Computed values

Ga6PAs5 (P-4m2) / SCAN+rVV10 / computed energy band gap 0.88 eV